Simulation summary

With r2SCAN with HSE06 band edges, we obtain for N on O's site in Ag2GaBO4 [I-4] (in equilibrium with the phases into which the crystal would decompose) an E_form at the VBM (q = -1) of 6.44 eV.